Computed values

When Ca2PO3N [Pnma] is calculated with r2SCAN, the E_above_hull is 0.0 meV/atom, the energy of cohesion is 5.63 eV per atom and the crystal density is 3.33 g cm⁻³. When C11H10ClCuN3O2 [P-1] is calculated with r2SCAN+rVV10, the E_above_hull is 224 meV/atom, the energy of cohesion is 4.99 eV per atom and the crystal density is 1.90 g cm⁻³. We ran r2SCAN on GaO [Imm2] and found that its E_above_hull is 37 meV/atom, its energy of cohesion is 4.57 eV per atom and its crystal density is 4.65 g cm⁻³. When Mn2Ba3Ge4O14 [C2] is calculated with r2SCAN+U, the E_above_hull is 0.0 meV/atom and the crystal density is 5.16 g cm⁻³.